Simulation summary

r²SCAN run on sodium cobalt oxide (Na7Co2O8) [Pm] (remark: the magnetic order is undecided) finished: total spin moment = 9.00 μB per formula unit
HSE run on MnFeCo6 [Pmmm] (remark: another spin order may be lower) finished: total spin moment = 17.50 μB per formula unit